DFT results

[PET-MAD-S 1.6 (machine-learned potential)] TaC2 (No. 191) (remark: doubtful: it relaxed to a cell whose proportions differ from the given one's by over 8%): lowest Γ-point phonon frequency excluding acoustic modes (imaginary reported as negative) = -540.8 1/cm
[PET-MAD-S 1.6 (machine-learned potential)] TiSi3C4 (P-4m2): lowest Γ-point phonon frequency excluding acoustic modes (imaginary reported as negative) = 196.4 1/cm
[PBEsol+SOC] Ga2Se2Te (No. 109): lowest Γ-point phonon frequency excluding acoustic modes (imaginary reported as negative) = 38.48 1/cm
[optPBE-vdW] ordered InP0.25As0.25Sb0.5 (No. 25), -0.5% biaxial strain in the (001) plane: lowest Γ-point phonon frequency excluding acoustic modes (imaginary reported as negative) = 32.18 1/cm
[rev-vdW-DF2] ScSeCl (Pmmn): lowest Γ-point phonon frequency excluding acoustic modes (imaginary reported as negative) = 83.79 1/cm
[PET-OMat-S (machine-learned potential)] Fe4MoSc (No. 216): lowest Γ-point phonon frequency excluding acoustic modes (imaginary reported as negative) = 92.93 1/cm
[r2SCAN meta-GGA] ordered InP0.6Sb0.4 (No. 160): lowest Γ-point phonon frequency excluding acoustic modes (imaginary reported as negative) = 27.92 1/cm, mean κ_lat (T = 300 K) = 11.87 W/(m·K), lattice contribution to the thermal conductivity normal to the c axis at 300 K = 13.39 W/(m·K), Tr(κ_L)/3 at 300 K with zero isotopic mass variance = 11.92 W/(m·K)
[DFT (PBEsol)] Co2PtNi4 (Imm2): lowest Γ-point phonon frequency excluding acoustic modes (imaginary reported as negative) = 82.67 1/cm
[DFT (PBEsol)] Ta2Li (P21/m), on the lattice of Ta2Cu: lowest Γ-point phonon frequency excluding acoustic modes (imaginary reported as negative) = 58.67 1/cm
[DFT (PBEsol)] Pb5SrTe6 (No. 12), on the lattice of SrCa5Te6: lowest Γ-point phonon frequency excluding acoustic modes (imaginary reported as negative) = 33.34 1/cm
[rev-vdW-DF2] PbBr3 (No. 12): lowest Γ-point phonon frequency excluding acoustic modes (imaginary reported as negative) = 25.01 1/cm
[GFN1-xTB (tight binding)] In2PAs (P3m1), +2.4% biaxial strain in the (0001) plane, other dimensions held: lowest Γ-point phonon frequency excluding acoustic modes (imaginary reported as negative) = 27.85 1/cm